Simulation summary

K2NiF4-type Ba2ZrO4, electron self-trapping by r²SCAN (remark: no self-trapped carrier was found) → trapping energy 0.00 eV
cubic Y2O3 (Ia-3), Ge on Y's site next to a vacancy of Y by r²SCAN (remark: Ge_Y–v_Y(-4) may not be converged) → metastable transition level above valence band (-3/-4) 3.53 eV
SrAu2Si2 (I4/mmm) by r²SCAN → absorption of a small sphere in water (400 to 700 nm) 17 μm²/μm³, absorption of a small sphere in water (700 to 1350 nm) 8.4 μm²/μm³
Sc5Cu (C2/m) by r²SCAN → mean Bader basin volume (Sc) 19.7 Å³, mean Bader basin volume (Cu) 29.6 Å³
PbSi3Ge4 (R3m) by GGA-PBEsol → volume 23.5 Å³ per atom
Ge2H6Zn (P21/c) by HSE → calculated band gap 3.30 eV
LaSnSbO6 (P312), n-type conduction by r²SCAN with spin–orbit coupling → highest power factor over relaxation time (300 K) 2.8 ×10¹⁰ W/(m K² s), highest power factor over relaxation time (600 K) 7.6 ×10¹⁰ W/(m K² s), highest power factor over relaxation time (900 K) 13 ×10¹⁰ W/(m K² s)
KGa3 (I-4m2), at 600 K by r²SCAN → cubic forces at classical thermal displacements percent of harmonic 30, four phonon percent of heat carrying phonons scattering 14, tunnelling percent of conductivity 30
Rh2ZrGa (Fm-3m) by r²SCAN → reflectance (450 nm) 45 %, reflectance (550 nm) 37 %, reflectance (633 nm) 48 %, reflectance (650 nm) 48 %
CaTi2SnO6 (Amm2), n-type conduction by HSE06 with spin–orbit coupling → Seebeck coefficient at 300 K (doping 1e+18 per cm³) -611 μV/K, Seebeck coefficient at 300 K (doping 1e+19 per cm³) -414 μV/K, Seebeck coefficient at 300 K (doping 1e+20 per cm³) -222 μV/K, Seebeck coefficient at 300 K (doping 1e+21 per cm³) -58 μV/K
Ti3PbB (Pm-3m), on the lattice of Ti3GaB by DFT-LDA → lowest optical phonon at the zone centre (negative if imaginary) 150.8 cm⁻¹
Ba8Pd2Pt (C2/m) by r²SCAN → states at Fermi level with spin-orbit coupling 0.67 per eV per atom
Ru2GeSi (P4/mmm) by r²SCAN → volume 13.0 Å³ per atom
RbKTl2Br3Cl (Pm) by PET-MAD-S 1.6 (machine-learned potential) → shear modulus (Hill average) 6.99 GPa, Young's modulus (Hill average) 18.37 GPa, highest zone-centre vibration of the computed cell 122.7 cm⁻¹, energy of mixing from RbKTl2Cl4 and RbKTl2Br4 in the P2/m structure 3.884 meV/atom, Poisson's ratio (Hill average) 0.314, longitudinal speed of sound in a polycrystal 2.386 km/s
Ca3Y9Al18CrSiO48 (P1) by r²SCAN+U → net moment 0.01 μB per atom
Tl3PS4 (Pnma), on the r2SCAN+rVV10 structure by HISS → calculated least direct gap 2.85 eV [experimental value: band gap = 2.0 eV (from S K emission and absorption edges, error 0.2 eV, X-ray emission and absorption)]
Si2C3 (Cm), neutral missing C atom (v_C) (site 2 of 6), 50-atom cell, Si-rich by r²SCAN → defect formation energy 3.73 eV
TiBi2 (Fddd), (011) surface by r²SCAN → work function 4.16 eV
Mg2Al2S2Se3 (P-3m1), -4.5% uniaxial strain along [1-100], other dimensions held by HSE06+D3 (remark: without LO-TO splitting) → top optical phonon 596 cm⁻¹
AuSnSb (F-43m) by r²SCAN → lattice constant a 6.791 Å
Ti4Cu2In5 (P2/m) by r²SCAN → electrons per atom (filled shells, Ti 3d) 3.0, band centre from the Fermi level (filled shells, Ti 3d) -1.55 eV, electrons per atom (filled shells, Cu 3d) 9.6, band centre from the Fermi level (filled shells, Cu 3d) -3.74 eV, electrons per atom (filled shells, In 5s) 1.1, band centre from the Fermi level (filled shells, In 5s) -6.06 eV
Cs2Na2Mg4SbAs3 (I4mm), -2.4% biaxial strain in the (001) plane by GGA-PBEsol (remark: doubtful) → mean electronic relative permittivity 7.559, long-wavelength refractive index (mean over directions) 2.749
Sr2Au4Sn3Sb (P-4m2), 119Sn Mössbauer spectroscopy by r²SCAN → mean isomer shift against CaSnO3 or SnO2 2.04 mm/s
Bi6PuO12 (R-3) by r²SCAN shifted to the HSE06 gap → refractive index at long wavelengths 2.24, electronic permittivity 5.02, refractive index at 589 nm 2.31, birefringence at long wavelengths 0.049, birefringence at 589 nm 0.056, Abbe number 26
Sr2AlSbTe5 (Cmc21) by r²SCAN+rVV10 → electrons per atom (filled shells, Al 3p) 1.9, electrons per atom (filled shells, Sb 5s) 1.9, band centre from the valence band top (filled shells, Sb 5s) -8.56 eV, electrons per atom (filled shells, Sb 5p) 2.6, electrons per atom (filled shells, Te 5s) 1.8, band centre from the valence band top (filled shells, Te 5s) -10.77 eV
La2Ni3Sb4 (P-4m2) by r²SCAN → interband ε2 (3 eV) 11, interband ε2 (5 eV) 11
AlCrO3 (P63/mmc), (10-10) face by r²SCAN → surface energy 2.27 J/m²
La3Fe2Sn7 (Cmmm) by r²SCAN → volume 25.6 Å³ per atom
w-BN (P63mc) by r²SCAN → lattice constant a 2.547 Å, lattice constant c 4.212 Å, density 3.485 g/cm³, mean distance to the nearest neighbour 1.562 Å, shortest distance from N to its first shell of neighbours 1.562 Å, longest distance from N to its first shell of neighbours 1.578 Å [experimental value: a = 2.54 Å (wurtzite, powder, X-ray diffraction), density = 3.49 g/cm³ (wurtzite, 296 K)]
zinc-blende ZnS, native S interstitial (S_i) by HSE → zero phonon line (electron capture at charge +1) 2.76 eV, relaxation energy (electron capture at charge +1) 0.48 eV, mean phonon energy (electron capture at charge +1) 40 meV, lower bound on the Huang Rhys factor (electron capture at charge +1) 12.0, classical barrier to nonradiative capture (electron capture at charge +1) 2.71 eV, emission peak if radiative (electron capture at charge +1) 2.28 eV
La4RuCu (C2/c) by r²SCAN → states at the Fermi level per eV per atom of its element (La 5d) 1.12, states at the Fermi level per eV per atom of its element (La 4f) 0.11, states at the Fermi level per eV per atom of its element (Ru 4d) 0.53, states at the Fermi level per eV per atom of its element (Cu 3d) 0.12
AlP(110) covered by La2Ni3 by r²SCAN with HSE06 band edges (remark: this method failed its lab check) → electron barrier 0.63 eV, hole barrier 1.63 eV